Calculated properties

compound & space group & theory & remark & maximum spin magnetic moment on a single atom [Bohr magnetons] \\
\hline
Mn2SrSb2 & P-3m1 & hybrid DFT (HSE06) & not the ground state; doubtful: it relaxed to a cell whose proportions differ from the given one's by over 8% & 4.695 \\